BaZn$_{2}$O$_{3}$ (Immm), temperature: 300 / HSE06 / κ$_{L}$,c (300 K, BTE, HSE06) 3.76 W/m·K